Calculated properties

DFT (PBEsol) gives AlN (aluminium nitride) (+1.5% uniaxial strain along [11-20]) a unit-cell parameter a of 3.116 angstrom, a unit cell dimension c of 4.973 angstrom, a D_calc of 3.225 g/cm³, an average nearest-neighbor distance of 1.895 angstrom, a shortest N–neighbor distance in the first coordination shell of 1.895 angstrom and a distance from N to its farthest first-shell neighbor of 1.906 angstrom. When unstrained AlN (P63mc) is measured, the density is 3.25 g/cm³ (ceramic). When unstrained AlN (wurtzite, P63mc) is measured, a = 3.112, c = 4.982 Å.